Calculated properties

With DFT-r2SCAN, we obtain for 2H-Si₀.₅Ge₀.₅ (under biaxial strain of +3.6% in the (0001) plane) a relative change in the (0001) interplanar spacing of -0.785 %.